compound, space group, method, square root of the mean-square Fermi velocity [×10⁶ m/s], logarithmic moment ω_ln of the Eliashberg function [meV], coupling-weighted RMS phonon energy [meV], Eliashberg function moment 2∫ω α²F(ω) dω [meV²], λ-weighted median phonon energy [meV], energy of the highest-frequency phonon mode [meV]
Ca3Mg4Ga4, "Immm, #71", DFT-r2SCAN, 0.49, 13, 17, 120, 13, 36
ZrTi2Ga4, "I4/mmm, #139", DFT-r2SCAN, 0.40, 16, 20, 180, 13, 41